According to r2SCAN meta-GGA, trigonal B8C3MoNb6 [P-3m1, no. 164] has an ω_log (r2SCAN) of 26.6 meV, an intrinsic London penetration depth calculated with r²SCAN of 63 nm, a clean-limit coherence length (r2SCAN) of 42 nm, a superconducting gap variation over the Fermi surface (r2SCAN) of 39 %, a r2SCAN-calculated λ × mean-squared phonon energy of 1114 meV² and a Bc(0 K) of 96 mT.